intermetallic V₂Ru₃Ir₃ (P6̄m2), Pt atom occupying an Ir lattice site (Pt(Ir)), 1 out of 9 | DFT (r2SCAN) | cell length a 5.412 angstrom | c lattice constant 4.295 angstrom | avg. dopant–NN distance (12 neighbors) 2.700 angstrom | change in cell volume per atom 0.237 %
ZrTa4 (I4/m), Nb substituting for Ta, 1 in 20 | DFT (r2SCAN) | cell length a 7.545 angstrom | c lattice constant 3.334 angstrom | avg. dopant–NN distance (14 neighbors) 3.102 angstrom | change in cell volume per atom -0.025 %
HgIn₄P₄S (R3m), Ga atom occupying an In lattice site (Ga(In)) (site 2 of 4), 1 out of 16 | DFT (r2SCAN) | cell length a 4.158 angstrom | c lattice constant 51.10 angstrom | avg. dopant–NN distance (4 neighbors) 2.410 angstrom | change in cell volume per atom -1.203 %
intermetallic Co₂PtNi (Pmma) | DFT (PBEsol) | cell length a 3.627 angstrom | length of lattice vector b 3.572 angstrom | c lattice constant 7.194 angstrom | ρ 13.24 g/cm3 | average nearest-neighbor distance 2.472 angstrom | shortest Ni–neighbor distance in the first coordination shell 2.533 angstrom